DFT results

Within r2SCAN+U, tetragonal NaLiFe2O4 (sodium lithium iron oxide) (#91) is found to have a net moment of 0.00 μB per formula unit.
Li4Sc2Si2O9 (P1) was studied in r²SCAN, where its net moment equals 0.00 μB per formula unit.